| crystal | symmetry | case | functional | result |
|---|---|---|---|---|
| MgCd3TeS2Se | Pm | - | HSE06 | calculated band gap 1.85 eV |
| La4Ag3Sn | I4/mmm | - | r2SCAN | net spin moment with SOC 0.84 μB per formula unit |
| YWN3 | R3c | - | r2SCAN + spin-orbit coupling | r2SCAN+SOC band gap 1.72 eV |
| terbium tantalum oxide TbTaO₄ | C2/c | - | r2SCAN | static relative permittivity 18.7 |
| bismuth cobalt platinum oxide BiCoPtO₆ | P-31c | - | r2SCAN+U | 11 component of the elastic stiffness tensor in Voigt notation 291 GPa; 12 component of the elastic stiffness tensor in Voigt notation 110 GPa; 13 component of the elastic stiffness tensor in Voigt notation 89.8 GPa; 33 component of the elastic stiffness tensor in Voigt notation 146 GPa; 44 component of the elastic stiffness tensor in Voigt notation 102 GPa; 15 component of the elastic stiffness tensor in Voigt notation 2.9 GPa |
| CuGa₂AsTe₂ | I-4m2 | - | r2SCAN+rVV10 | density ρ 5.81 g/cc; energy above the convex hull of competing phases 17 meV/atom; cohesive energy Ec 3.37 eV per atom |
| intermetallic VRh₄Zn₂In | P4/mmm | - | r2SCAN | ωp 3.05 eV; rms electron group velocity at EF 4.03 ×10⁵ m/s; figure of merit ρ0λ 22.8 ×10⁻¹⁶ Ω m²; smallest principal plasma frequency 2.85 eV; maximum plasma energy ħω_p 3.42 eV; ρ × λ (best axis) 18.1 ×10⁻¹⁶ Ω m² |
| lanthanum tungsten oxide La₆WO₁₂ | R-3 | (21-31) facet | r2SCAN | surface ionization potential 5.50 eV |